First-principles data

We ran DFT-PBEsol on InGa$_{4}$Al$_{3}$Sb$_{6}$As$_{2}$ (space group #6) and found that its unit-cell volume is 445.8 Å³ and its number of formula units Z is 1.